First-principles data

Within PBEsol+DMFT, trigonal MoNbSnS6 (P3m1) is found to have an electronic specific-heat coefficient γ of 10.395 mJ/(mol K²).
Experimentally, Co2Nb (MgCu2 type, Fd-3m) has a Sommerfeld coefficient of 18.9 mJ/(mol K²). hexagonal Co2Nb (P63/mmc) was studied in PBEsol+DMFT, where its electronic specific-heat coefficient γ equals 15.783 mJ/(mol K²).
tetragonal Au2Ti (I4/mmm) was studied in PBEsol+DMFT, where its electronic specific-heat coefficient γ equals 7.146 mJ/(mol K²).
Within PBEsol+DMFT, orthorhombic MnCr2 (Cmcm) (biaxial ε∥ = +0.8%, (010) plane) is found to have an electronic specific-heat coefficient γ of 13.308 mJ/(mol K²).
orthorhombic Ir2Mo5VZr4 (Amm2) (strained +1.2% in shear between [100] and [001]) was studied in PBEsol+DMFT, where its electronic specific-heat coefficient γ equals 26.68 mJ/(mol K²).
MgCo2BiO6 (R3) (at 8 GPa) was studied in PBEsol+DMFT, where its electronic specific-heat coefficient γ equals 12.48 mJ/(mol K²).
tetragonal NiPtIr2 (P4/mmm) was studied in PBEsol+DMFT, where its electronic specific-heat coefficient γ equals 10.316 mJ/(mol K²).
hexagonal SnTi2 (P63/mmc) was studied in PBEsol+DMFT, where its electronic specific-heat coefficient γ equals 1.668 mJ/(mol K²).
cubic SnCo7 (Fm-3m) was studied in PBEsol+DMFT, where its electronic specific-heat coefficient γ equals 121.92 mJ/(mol K²).
Ru2Al3 (I4/mmm) (-2% uniaxial strain along [100]) was studied in PBEsol+DMFT, where its electronic specific-heat coefficient γ equals 2.990 mJ/(mol K²).
GeNi6Ga (P4/mmm) was studied in PBEsol+DMFT, where its electronic specific-heat coefficient γ equals 33.384 mJ/(mol K²).
cubic AuMoTi2 (Fm-3m) was studied in PBEsol+DMFT, where its electronic specific-heat coefficient γ equals 11.084 mJ/(mol K²).
Within PBEsol+DMFT, trigonal Nb2Ta2CN (P3m1) is found to have an electronic specific-heat coefficient γ of 6.564 mJ/(mol K²).
Within PBEsol+DMFT, tetragonal Pt3NiSr2SiGe3 (P-4m2) is found to have an electronic specific-heat coefficient γ of 13.17 mJ/(mol K²).
trigonal VRe2S4Te2 (P3m1) was studied in PBEsol+DMFT, where its electronic specific-heat coefficient γ equals 32.130 mJ/(mol K²).
orthorhombic ZnNiHf4 (Cmmm) was studied in PBEsol+DMFT, where its electronic specific-heat coefficient γ equals 7.560 mJ/(mol K²).
Within PBEsol+DMFT, rhombohedral AgCu2Ti3S8 (R-3m) is found to have an electronic specific-heat coefficient γ of 17.28 mJ/(mol K²).
cubic BiNiIn (F-43m) (lattice fixed to that of InNiSb) was studied in PBEsol+DMFT, where its electronic specific-heat coefficient γ equals 3.000 mJ/(mol K²).
orthorhombic MnB4 (Pnnm) was studied in PBEsol+DMFT, where its electronic specific-heat coefficient γ equals 8.915 mJ/(mol K²).
Within PBEsol+DMFT, tetragonal Pd8Hf (I4/mmm) is found to have an electronic specific-heat coefficient γ of 14.310 mJ/(mol K²).
Within PBEsol+DMFT, tetragonal NiFe2B (I-4) (-0.5% axial strain in the [001] direction) is found to have an electronic specific-heat coefficient γ of 64.92 mJ/(mol K²).
tetragonal RhZrMg (P4/nmm) was studied in PBEsol+DMFT, where its electronic specific-heat coefficient γ equals 3.924 mJ/(mol K²).
monoclinic NiV5 (P2/m) was studied in PBEsol+DMFT, where its electronic specific-heat coefficient γ equals 24.852 mJ/(mol K²).
tetragonal Sn2V2Y (I4/mmm) was studied in PBEsol+DMFT, where its electronic specific-heat coefficient γ equals 9.140 mJ/(mol K²).